compound & space group & case & theory & remark & result & measured \\
\hline
La₄GeAsSe₂ & P2/m & - & r²SCAN+rVV10 & - & elastic constant (C44) 57.4 GPa; elastic constant (C55) 56.0 GPa; elastic constant (C66) 41.7 GPa; elastic constant (C15) -21.4 GPa; elastic constant (C25) 20.4 GPa; elastic constant (C35) -0.7 GPa & - \\
Na₂SeO₄ & Cmcm & - & DFT (r2SCAN) & - & energy above hull 16 meV/atom; cohesive energy 3.77 eV/atom; density 3.27 g/cm³ & Na2SeO4 (orthorhombic, Fddd): density 3.213 g/cm³ (290.55 K) \\
ordered AgIn₀.₅Al₀.₅SeS & C2 & - & derived from AMSET without the carriers' screening of phonons (r²SCAN's bands fitted to HSE06's, with spin-orbit coupling), and from the phonons' Boltzmann equation (r²SCAN) & - & peak figure of merit with electrons at 900 K for the lattice scaled from 300 K 1.137 & - \\
Sr3Sb & Pnma & - & r²SCAN+rVV10 & - & states at Fermi level with spin-orbit coupling 0.33 per eV per atom & - \\
Ba2CaAg3Bi4 & P-4m2 & - & r²SCAN+rVV10 & - & states at the Fermi level per eV per atom of its element (Ba 5d) 0.11; states at the Fermi level per eV per atom of its element (Ca 3d) 0.027; states at the Fermi level per eV per atom of its element (Ag 4d) 0.030; states at the Fermi level per eV per atom of its element (Bi 6s) 0.018; states at the Fermi level per eV per atom of its element (Bi 6p) 0.20 & - \\
P6₃/mmc Mg(0001) on top of Cmcm Al₂TiO₅(010) & - & - & r²SCAN+rVV10 & - & shortest distance across 1.95 Å; interface dipole -0.846 eV & - \\
C12H18O2 & P-1 & - & r²SCAN+rVV10 & - & mean Bader charge (C) 0.17 e; mean Bader charge (H) 0.02 e; mean Bader charge (O) -1.21 e & - \\
AlB2-type ScZn₂ & - & -1% (0001) biaxial strain & hybrid DFT (HSE06) & - & lowest optical phonon at the zone centre (negative if imaginary) 115.3 cm⁻¹ & - \\
CdSe & R3m & - & HSE06 + spin-orbit coupling & - & undoped Seebeck coefficient with scattering by density of states (900 K) -797 μV/K & - \\
L10 CoPt & - & +4.5% (001) biaxial strain, out-of-plane dimension fixed & MACE-MPA-0 (machine-learned potential) & - & energy relative to the unstrained cell 79.36 meV/atom; mean in-plane stress, positive in tension 18.39 GPa & - \\
Na₆AtBr₅ & C2/m & - & r²SCAN+rVV10 & - & energy of formation -1.69 eV/atom & - \\
Fe₂P₂O₇ & P2₁/c & - & r²SCAN+U & - & energy above hull 0.0 meV/atom; density 3.81 g/cm³ & - \\
Zr₃Pd₃In₂Al & Amm2 & - & DFT (r2SCAN) & - & bulk modulus 135 GPa & - \\
C₄H₈N₃O₄P & P1 & at a pressure of 3 GPa & DFT (LDA) & doubtful & mean electron mass 2.24 m_e & - \\
Nb14VGa & P4/mmm & - & DFT (r2SCAN) & - & mean Bader basin volume (Nb) 17.8 Å³; mean Bader basin volume (V) 13.7 Å³; mean Bader basin volume (Ga) 18.7 Å³ & - \\
KU₂(PO₄)₃ & R-3c & - & r²SCAN+U & - & electron density of states mass 6.1 m_e; effective density of conduction states at 300 K 3.7e+20 per cm³; distance to the next conduction band of its spin 0.00 eV; distance to the conduction bottom of the other spin 0.83 eV; hole density of states mass 15 m_e; effective density of valence states at 300 K 1.4e+21 per cm³ & - \\